Calculated properties

| crystal | symmetry | method | remark | bulk-to-shear modulus ratio | compressional wave velocity [km/s] | transverse sound velocity [km/s] | average sound speed v_avg [km/s] | Debye temp. [K] | minimum lattice thermal conductivity κ_min [W/mK] |
|---|---|---|---|---|---|---|---|---|---|
| Zn2Ir4ZrHf | P4/mmm | DFT (r2SCAN) | metallic, and in good metals electrons carry most of the heat | 2.44 | 4.72 | 2.43 | 2.72 | 325 | 0.86 |
| MgLa3N | Cmmm | r²SCAN+rVV10 | metallic, and in good metals electrons carry most of the heat | 1.75 | 4.03 | 2.30 | 2.55 | 252 | 0.53 |
| BaSbO2Cl | Cmcm | DFT (r2SCAN) | - | 2.05 | 3.92 | 2.13 | 2.38 | 256 | 0.60 |
| Bi2SnSr2 | Immm | r²SCAN+rVV10 | metallic, and in good metals electrons carry most of the heat | 1.77 | 3.17 | 1.80 | 2.00 | 183 | 0.36 |
| C5H10Cl3MoO2 | P-1 | r²SCAN+rVV10 | - | 1.89 | 3.11 | 1.73 | 1.93 | 253 | 0.71 |
| Ga5PdRu4 | P4/mmm | DFT (r2SCAN) | metallic, and in good metals electrons carry most of the heat | 2.30 | 5.62 | 2.95 | 3.30 | 411 | 1.1 |
| BeZnTe2 | R3m | r²SCAN+rVV10 | - | 1.76 | 4.26 | 2.42 | 2.69 | 273 | 0.59 |
| Ca3LaGe2 | Pmc21 | DFT (r2SCAN) | metallic, and in good metals electrons carry most of the heat | 1.80 | 4.33 | 2.45 | 2.72 | 265 | 0.55 |